In3GaTe4 (space group #97) by optB88-vdW => cell volume V 527.4 Å³, number of formula units Z 2
zinc-blende cadmium(II) sulfide (space group #216) by r2SCAN meta-GGA => cell volume V (8 atoms) 203.1 Å³
rock-salt SnSe (space group Fm-3m) by r2SCAN+rVV10 => volume of the conventional unit cell (8 atoms) 214.6 Å³
monoclinic copper germanium sulphide (space group #9) by CHGNet 0.3.0 (machine-learned potential) => cell volume V 450.0 Å³, number of atoms in the cell 24
Nb15VMn15Si (space group R3m) by r2SCAN meta-GGA => unit-cell volume (hexagonal axes) 1357 Å³, number of atoms in the cell 96
LiCa2Tl (space group #225) by PBE+D3(BJ) => unit cell volume 436.6 Å³, number of atoms in the cell 16, volume per atom 27.29 Å³
Ta3As5 (space group #47) by r2SCAN meta-GGA => unit cell volume (8 atoms) 136.4 Å³, volume per atom 17.05 Å³
ZnCd3Zr4Bi4 (space group I4mm) by BEEF-vdW => cell volume V 617.2 Å³, number of atoms in the cell 24
Mg4CuZn (space group I422) by HSE06 hybrid DFT => cell volume V 229.1 Å³, number of formula units Z 2
Cr3Mn3BP2 (space group P-62m) by DFT (PBE) => unit cell volume (Z = 1) 100.1 Å³, volume per atom 11.12 Å³
BaMgAsF (space group #129) by TM => cell volume V 180.4 Å³, number of formula units Z 2
NaErO2 (space group #15) by r2SCAN meta-GGA => unit cell volume (Z = 8) 419.2 Å³
Y3InN4 (space group #15) by DFT (PBE) => unit cell volume 459.5 Å³, number of atoms in the cell 32
Cu4MoO5 (space group #82) by r2SCAN meta-GGA => cell volume V 272.4 Å³, number of atoms in the cell 20
ZrNbC2 (space group #141) by r2SCAN meta-GGA => unit cell volume (Z = 4) 193.3 Å³
ScGaO3 (space group #185) by PBE0 => unit cell volume 325.5 Å³, number of formula units Z 6
3R-tantalum disulphide by PBE+D3(BJ) => conventional cell volume (hexagonal axes) 168.5 Å³, number of atoms in the cell 9
HfSTe (space group #156) by PBE+rVV10L => unit-cell volume 79.20 Å³, number of formula units Z 1, volume per atom 26.40 Å³
YMg2Pd3 (space group #164) by r2SCAN meta-GGA => unit cell volume (Z = 1) 107.5 Å³, volume per atom 17.92 Å³
MgB2GeO6 (space group #148) by DFT-LDA => volume of the unit cell (hexagonal axes, 30 atoms) 255.6 Å³
MnRh4AuGa2 (space group #123) by r2SCAN meta-GGA => volume of the conventional unit cell 114.0 Å³, number of atoms in the cell 8
Cu2SiS3 (space group #44) by r2SCAN meta-GGA => unit cell volume (12 atoms) 209.3 Å³
Ge2Sb4Se3Te5 (space group #8) by rev-vdW-DF2 => cell volume 815.0 Å³, number of formula units Z 2
Ga2SbBi (space group P-4m2) by PET-OMAD-S (machine-learned potential) => unit cell volume (Z = 1) 120.1 Å³, volume per atom 30.03 Å³
MgMoRh2 (space group #123) by PET-OMAD-S (machine-learned potential) => conventional cell volume (4 atoms) 57.89 Å³
Sr2AlO4 (space group #139) by SevenNet-0 (machine-learned potential) => unit cell volume (14 atoms) 185.8 Å³
Li4AgCl5 (space group #166) by DFT (PBE) => unit-cell volume (hexagonal axes, 30 atoms) 543.4 Å³, volume per atom 18.11 Å³
Ti2VAg (space group #131) by r2SCAN+SOC => volume of the conventional unit cell (8 atoms) 126.1 Å³
TaWTcC2N (space group Amm2) by DFT (PBEsol) => volume of the unit cell 122.3 Å³, number of formula units Z 2
tin monoarsenide (space group #160) by r2SCAN+D3(BJ) => unit cell volume (hexagonal axes) 346.8 Å³, number of atoms in the cell 12
Sc4Pt3Sn (space group #25) by TM => unit cell volume 154.2 Å³, number of atoms in the cell 8
iridium (space group #166) by r2SCAN meta-GGA => volume of the conventional unit cell (hexagonal axes, 9 atoms) 129.0 Å³, volume per atom 14.34 Å³